Crystal  Space group  Functional  Result
rhombohedral Sn₂Pb₂SSe₃  R3m  revTPSS  cell volume (hexagonal axes) 652.9 Å³; number of formula units Z 3
tetragonal SrPbMo₂O₈  I4̄  PET-OMat-S (machine-learned potential)  cell volume 368.2 Å³; number of formula units Z 2; volume per atom 15.34 Å³